Calculated properties

KAlSb4 in Pnma, temperature: 300 | Boltzmann equation in PBEsol | mean lattice thermal conductivity at 300 K by the Boltzmann equation in PBEsol 0.89 W/(m K) | lattice thermal conductivity in its worst direction at 300 K by the Boltzmann equation in PBEsol 0.44 W/(m K) | ratio of the best direction's lattice thermal conductivity to the worst's at 300 K by the Boltzmann equation in PBEsol 4.09 | mean width of the phonons, as a share of their frequency, at 300 K by the Boltzmann equation in PBEsol 2.27 % | share of the lattice thermal conductivity that is tunnelling between modes at 300 K by the Boltzmann equation in PBEsol 9.05 %